{"compound": "B2 titanium aluminide", "method": "r²SCAN", "density of states within about 0.2 eV of the Fermi level [states/eV per atom]": 0.957, "mean Fermi velocity [10⁵ m/s]": 3.143}
{"compound": "monoclinic Li₂AlIrO₄", "space_group": "P2/m", "system": "(100) plane strained biaxially by +2%", "method": "DSH", "calculated smallest direct gap [eV]": 5.138}